DFT results

According to PET-OMat-S (machine-learned potential), AlZn2AuTe4 in No. 121 has a conventional cell volume of 483.2 Å³, a number of formula units Z of 2 and a volume per atom of 30.20 Å³.
At the DFT (r2SCAN) level, Pd3Mn in No. 194 shows a conventional cell volume (Z = 2) of 119.4 Å³ and a volume per atom of 14.92 Å³.
At the DFT (PBE) level, UNaN2 in No. 166 shows a conventional cell volume (hexagonal axes, Z = 3) of 183.1 Å³ and a volume per atom of 15.26 Å³.
According to PET-MAD-S 1.6 (machine-learned potential), Ga2AlNSb2 in Imm2 has a conventional cell volume (12 atoms) of 254.4 Å³ and a volume per atom of 21.20 Å³.
According to r2SCAN+rVV10, TlTa7Te2 in No. 123 has a conventional cell volume (10 atoms) of 212.8 Å³.
According to DFT (PBEsol), CuRh4Zr5 in No. 123 has a conventional cell volume of 171.2 Å³ and a number of atoms in the cell of 10.
At the DFT (r2SCAN) level, WTiZnBa3O9 in No. 186 shows a conventional cell volume (Z = 2) of 414.9 Å³.
According to DFT (PBEsol), fluorite-type lutetium dihydride in No. 225 has a conventional cell volume of 121.9 Å³, a number of formula units Z of 4 and a volume per atom of 10.15 Å³.
At the PET-OMat-S (machine-learned potential) level, CuLaBaBO5 in No. 100 shows a conventional cell volume of 241.0 Å³ and a number of formula units Z of 2.
At the DFT (r2SCAN) level, RuTaBa2O6 in No. 123 shows a conventional cell volume (Z = 1) of 134.4 Å³.
According to WC, MgSiO3 in R32 has a conventional cell volume (hexagonal axes, Z = 6) of 265.2 Å³.
According to DFT (r2SCAN), Fe7Mn6Ho3B2 in No. 191 has a conventional cell volume (Z = 1) of 261.2 Å³.
At the DFT (r2SCAN) level, Ir3Bi2Te9 in No. 63 shows a conventional cell volume of 1655 Å³, a number of formula units Z of 4 and a volume per atom of 29.56 Å³.
At the rev-vdW-DF2 level, SrPbPBr in No. 160 shows a conventional cell volume (hexagonal axes) of 370.1 Å³, a number of formula units Z of 3 and a volume per atom of 30.84 Å³.
According to DFT (r2SCAN), SnK in No. 142 has a conventional cell volume (64 atoms) of 2454 Å³.
At the DFT (r2SCAN) level, ZnIrBa2N in No. 123 shows a conventional cell volume (Z = 1) of 127.0 Å³.
At the r2SCAN+U level, Ce2Br2Cl3 in No. 12 shows a conventional cell volume of 381.9 Å³ and a number of atoms in the cell of 14.
According to DFT (r2SCAN), Ag4PtNb in No. 216 has a conventional cell volume (Z = 4) of 411.4 Å³.
At the DFT (PBEsol) level, TiCo in Pm-3m shows a conventional cell volume of 25.40 Å³ and a number of formula units Z of 1.
According to hybrid DFT (HSE06), ReTiCa2O6 in No. 14 has a conventional cell volume of 228.0 Å³ and a number of atoms in the cell of 20.
At the DFT (r2SCAN) level, AlZr4YC4 in No. 160 shows a conventional cell volume (hexagonal axes, 30 atoms) of 465.3 Å³.
According to PET-MAD (a learned potential that was trained on r2SCAN), at its own relaxed structure and not DFT's, Sc5Si3 in No. 193 has a conventional cell volume of 314.4 Å³ and a number of formula units Z of 2.
According to DFT (PBEsol), CaThH4 in P4/mmm has a conventional cell volume (Z = 1) of 77.34 Å³ and a volume per atom of 12.89 Å³.
According to DFT (r2SCAN), Ti7Ba2O16 in No. 148 has a conventional cell volume (hexagonal axes) of 835.5 Å³, a number of atoms in the cell of 75 and a volume per atom of 11.14 Å³.